Simulation summary

Zr3ZnN in Pmmm by GAM => cell volume V 90.45 Å³, number of atoms in the cell 5
BiInO3 (bismuth indate) in Pnma by DFT-r2SCAN => cell volume V (Z = 4) 275.9 Å³
CaZn3Se4 in R3m by DFT-HSE06 => cell volume V (hexagonal axes) 619.2 Å³, number of atoms in the cell 24, volume per atom 25.80 Å³
AlZrB4 in Pmmm by DFT-PBEsol => cell volume V 55.63 Å³, number of formula units Z 1
Li6SiAs in P-6m2 by r²SCAN+rVV10 => cell volume V 129.8 Å³, number of atoms in the cell 8
Cu4AuRh in F-43m by HISS => cell volume V 311.4 Å³, number of atoms in the cell 24
Ga2In3As5 in C2 by DFT-PBEsol => cell volume V 516.8 Å³, number of formula units Z 2
Ag2Au3In5Ni2 in Imm2 by PET-OMat-S (machine-learned potential) => cell volume V (24 atoms) 452.8 Å³
CuCoIrTi in F-43m by vdW-DF-cx => cell volume V (Z = 4) 204.7 Å³
Hg4MgZnSe4Te2 in C222 by GAM => cell volume V 780.1 Å³, number of atoms in the cell 24, volume per atom 32.50 Å³
Ga3In2As5 in I-4m2 by SevenNet-l3i5 (machine-learned potential) => cell volume V 521.3 Å³, number of formula units Z 2
VZr27Te26 in P-6m2 by DFT-PBEsol => cell volume V 1255 Å³, number of atoms in the cell 54
Co2WCl7 in P2/c by r²SCAN+U => cell volume V (20 atoms) 554.8 Å³, volume per atom 27.74 Å³
L12 Pt3Mn in Pm-3m by MACE-MPA-0 (machine-learned potential) => cell volume V (4 atoms) 60.66 Å³
Ni3Au3Fe2 in P-4m2 by DFT-PBE => cell volume V (8 atoms) 112.0 Å³, volume per atom 14.00 Å³
InAlAsBi in Pmm2 by DFT-PBEsol => cell volume V 119.2 Å³, number of formula units Z 1, volume per atom 29.81 Å³